[r²SCAN+rVV10] VMoTe₂Cl₂ (P3m1), temperature: 300, grain: 50: fractional four-phonon contribution to the inverse lifetime of heat-carrying phonons at room temperature from Boltzmann transport theory at the r2SCAN level = 7.9 %, thermal-conductivity-weighted median phonon mean free path at room temperature from r2SCAN BTE calculations = 69.3 nm, κ_lat of a polycrystal with 50 nm grains normalised to the single-crystal value (vdW-corrected r2SCAN, T = 300 K) = 44 %
[r²SCAN] NaAg₅Si₃O₉ (P2₁/c), temperature: 300: fractional four-phonon contribution to the inverse lifetime of heat-carrying phonons at room temperature from Boltzmann transport theory at the r2SCAN level = 19.8 %, thermal-conductivity-weighted median phonon mean free path at room temperature from r2SCAN BTE calculations = 0.8 nm
[r²SCAN] MgBeMn2Ga4Mo3O16 (P3m1), temperature: 300: fractional four-phonon contribution to the inverse lifetime of heat-carrying phonons at room temperature from Boltzmann transport theory at the r2SCAN level = 3.8 %, thermal-conductivity-weighted median phonon mean free path at room temperature from r2SCAN BTE calculations = 107.6 nm
[r²SCAN+rVV10] Y₂SiTe (I4₁/amd), temperature: 300, grain: 20: fractional four-phonon contribution to the inverse lifetime of heat-carrying phonons at room temperature from Boltzmann transport theory at the r2SCAN level = 9.7 %, thermal-conductivity-weighted median phonon mean free path at room temperature from r2SCAN BTE calculations = 44.0 nm
[r²SCAN] Ag₃Sn₂Si₃P₆ (I4̄3m), temperature: 300: fractional four-phonon contribution to the inverse lifetime of heat-carrying phonons at room temperature from Boltzmann transport theory at the r2SCAN level = 14.0 %
[r²SCAN] Sc2GeS (I41/amd), temperature: 300: fractional four-phonon contribution to the inverse lifetime of heat-carrying phonons at room temperature from Boltzmann transport theory at the r2SCAN level = 10.4 %, thermal-conductivity-weighted median phonon mean free path at room temperature from r2SCAN BTE calculations = 41.4 nm